DFT results

Pt2CuS4 in P2/m by DFT (r2SCAN) => 50 K vibrational entropy 17.5 J/(mol K), 100 K vibrational entropy 56.7 J/(mol K), 200 K vibrational entropy 132.3 J/(mol K), 298 K vibrational entropy 191.1 J/(mol K), 600 K vibrational entropy 305.2 J/(mol K), 1000 K vibrational entropy 392.7 J/(mol K)
barium disulfide (BaS2) in I4/mcm by r2SCAN+rVV10 => 50 K vibrational entropy 14.4 J/(mol K), 100 K vibrational entropy 41.1 J/(mol K), 200 K vibrational entropy 81.3 J/(mol K), 298 K vibrational entropy 108.3 J/(mol K), 600 K vibrational entropy 158.4 J/(mol K), 1000 K vibrational entropy 196.2 J/(mol K)